Computed values

r2SCAN+rVV10 with HSE06 band edges gives a RuSi(110)/LiBr(110) heterostructure a valence offset (film less substrate) of 2.82 eV and a conduction offset (film less substrate) of -2.62 eV.
LDA predicts that Nb4ZnC2As (space group P-6m2) (+1.5% biaxial strain in the (0001) plane) has a density of states within about 0.2 eV of the Fermi level of 0.340 states/eV per atom.